Calculated properties

Crystal, Space group, Functional, Result
ordered Sn0.5Ge0.5F3, Fm-3m, r²SCAN, m*_DOS (electrons) 1.4 m₀; N_C (300 K) 4e+19 cm⁻³; E_CB2 − E_CB1 2.32 eV; effective mass of holes 1.5 m₀; effective hole mass for density of states calculations 8.6 m₀; effective density of states in the valence band at 300 K 6.4e+20 cm⁻³
RbKAs3, Fmmm, r²SCAN+rVV10, m*_DOS (electrons) 1.8 m₀; N_C (300 K) 5.9e+19 cm⁻³; E_CB2 − E_CB1 0.05 eV; effective mass of holes 0.54 m₀; effective hole mass for density of states calculations 0.57 m₀; effective density of states in the valence band at 300 K 1.1e+19 cm⁻³
Ba2Zn(BO3)2, C2/m, r²SCAN, m*_DOS (electrons) 0.51 m₀; N_C (300 K) 9.3e+18 cm⁻³; E_CB2 − E_CB1 0.91 eV; effective mass of holes 1.6 m₀; effective hole mass for density of states calculations 2.1 m₀; effective density of states in the valence band at 300 K 7.7e+19 cm⁻³
Sr3CuRhO6, C2/c, r²SCAN, m*_DOS (electrons) 5.4 m₀; N_C (300 K) 3.1e+20 cm⁻³; E(next same-spin CB) − E(lowest CB) 0.00 eV; energy of the opposite-spin conduction band minimum above the CBM 0.74 eV; effective mass of holes 5.1 m₀; effective hole mass for density of states calculations 3.6 m₀
Ac2NiO4, I4/mmm, r²SCAN+U, m*_DOS (electrons) 0.51 m₀; N_C (300 K) 9.2e+18 cm⁻³; E(next same-spin CB) − E(lowest CB) 1.17 eV; effective mass of holes 1.0 m₀; effective hole mass for density of states calculations 3.1 m₀; effective density of states in the valence band at 300 K 1.3e+20 cm⁻³
C16H14O5, P-1, r²SCAN+rVV10, m*_DOS (electrons) 3.8 m₀; N_C (300 K) 1.8e+20 cm⁻³; E_CB2 − E_CB1 0.20 eV; effective mass of holes 6.4 m₀; effective hole mass for density of states calculations 6.4 m₀; effective density of states in the valence band at 300 K 4e+20 cm⁻³
Na5Ti2F13, C2/m, r²SCAN, m*_DOS (electrons) 13 m₀; N_C (300 K) 1.2e+21 cm⁻³; E_CB2 − E_CB1 0.00 eV; effective mass of holes 9.1 m₀; effective hole mass for density of states calculations 14 m₀; effective density of states in the valence band at 300 K 1.3e+21 cm⁻³
SrZnAsI, R-3m, r²SCAN+rVV10, m*_DOS (electrons) 0.42 m₀; N_C (300 K) 6.7e+18 cm⁻³; E_CB2 − E_CB1 1.00 eV; effective mass of holes 0.81 m₀; effective hole mass for density of states calculations 1.8 m₀; effective density of states in the valence band at 300 K 6.3e+19 cm⁻³
LiPb2GaBr6, R3, r²SCAN+rVV10, m*_DOS (electrons) 3.4 m₀; N_C (300 K) 1.5e+20 cm⁻³; E_CB2 − E_CB1 0.05 eV; effective mass of holes 2.5 m₀; effective hole mass for density of states calculations 3.3 m₀; effective density of states in the valence band at 300 K 1.5e+20 cm⁻³
Zn4Mn5Te3O18, C2/c, r²SCAN+U, m*_DOS (electrons) 0.33 m₀; N_C (300 K) 4.7e+18 cm⁻³; E(next same-spin CB) − E(lowest CB) 1.54 eV; effective hole mass for density of states calculations 17 m₀; effective density of states in the valence band at 300 K 1.7e+21 cm⁻³; separation of the two highest valence bands in the VBM spin channel 0.05 eV
Cs5BrF4, C2/m, r²SCAN+rVV10, m*_DOS (electrons) 0.42 m₀; N_C (300 K) 6.9e+18 cm⁻³; E_CB2 − E_CB1 0.83 eV; effective mass of holes 3.1 m₀; effective hole mass for density of states calculations 8.3 m₀; effective density of states in the valence band at 300 K 6e+20 cm⁻³
CaP4O11, P2_1/c, r²SCAN, m*_DOS (electrons) 0.59 m₀; N_C (300 K) 1.1e+19 cm⁻³; E_CB2 − E_CB1 0.68 eV; effective hole mass for density of states calculations 24 m₀; effective density of states in the valence band at 300 K 3e+21 cm⁻³; E(VB) − E(VB−1) 0.00 eV